Simulation summary

Er2SiO4S (Cmce), at 600 K by r2SCAN meta-GGA → ω at 50% κph accumulation (100 nm grains) 59 1/cm, ω at 90% κph accumulation (100 nm grains) 299 1/cm
Lu₂BaS₄ (Pnma), at 600 K by r2SCAN meta-GGA → ω at 50% κph accumulation (100 nm grains) 50 1/cm, ω at 90% κph accumulation (100 nm grains) 108 1/cm
CrGeNbO₆ (P4₂nm), at 600 K by r2SCAN+U → ω at 50% κph accumulation (100 nm grains) 124 1/cm, ω at 90% κph accumulation (100 nm grains) 321 1/cm